Crystal, Space group, Case, Theory, Remark, Result
Ba5Si2N6, #19, -, r2SCAN meta-GGA, signs depend on the cell's orientation, r63^el 0.80 pm/V; r41^el 0.76 pm/V; r52^el 0.72 pm/V
HfNbCoSi2, C2/m, -, MACE-MPA-0 (machine-learned potential), -, formation energy per atom -0.77 eV per atom
MgBe2S3, #9, beryllium self-interstitial, r2SCAN with HSE06 band edges, -, unpaired electron count at charge +2 0.00; unpaired electron count at charge +1 1; unpaired electron count at charge 0 0.00; unpaired electron count at charge -1 1; unpaired electron count at charge -2 0.00
Ba7InBi2O2, #139, -, r2SCAN+rVV10, -, N(EF) with SOC 0.16 per eV per atom
WNi, #63, -, PET-OMat-S (machine-learned potential), without LO-TO splitting, highest Γ-point phonon frequency 307 cm-1
In7Sn2, #162, "biaxially strained by +1.6% in the (11-20) plane, cell otherwise fixed", PET-OMat-S (machine-learned potential), -, lowest q = 0 optical phonon frequency ν_opt (minus sign if imaginary) 16.61 cm-1
Cs2MgGeO4, #7, -, r2SCAN meta-GGA, -, mean Bader basin volume V_Bader of Cs 31.6 Å^3; mean Bader basin volume V_Bader of Mg 5.0 Å^3; mean Bader basin volume V_Bader of Ge 7.7 Å^3; mean Bader basin volume V_Bader of O 17.8 Å^3
KAg2AsO4, #23, -, MACE-MPA-0 (machine-learned potential), -, G_Hill 17.87 GPa; Young's modulus E in the Hill approximation 47.60 GPa; Poisson's ratio (Voigt–Reuss–Hill average) 0.332; polycrystalline longitudinal sound velocity 3.784 km/s; transverse wave speed cT in a polycrystalline solid 1.898 km/s; ΘD (elastic) 249.1 K
Ba2YTaO6 (barium yttrium tantalate), #225, barium-on-yttrium antisite defect, r2SCAN with HSE06 band edges, "further charges may be stable; The perfect crystal gains by a distortion that a defect or a carrier set off in another calculation, so it is probably unstable at 0 K, and these numbers are for the undistorted form", zero-phonon line for electron capture in charge state 0 3.85 eV; reorganisation energy λ for electron capture by a centre of charge 0 1.55 eV; mean energy of the phonons coupled to electron capture by a center of charge 0 54 meV; classical electron capture barrier for charge state 0 0.86 eV; luminescence peak if a centre of charge 0 captures an electron radiatively 2.30 eV; emission bandwidth at 300 K for electron capture by a center of charge 0 0.77 eV
EuAl2AmO6, #44, -, HSE06 hybrid DFT, -, calculated minimum direct energy gap 1.32 eV
YCo2RhB2, #65, -, r2SCAN meta-GGA, -, Rh-site Vzz -7.28 ×10²¹ V/m²; Rh-site field-gradient asymmetry parameter 0.56; B-site Vzz -0.28 ×10²¹ V/m²; B-site field-gradient asymmetry parameter 0.40; absolute value of the nuclear quadrupole coupling constant of boron 0.278 MHz; highest ν_NQR(B) 0.143 MHz
Sc3C2, Fddd, (115) surface, r2SCAN meta-GGA, -, surface energy per unit area 1.57 J m-2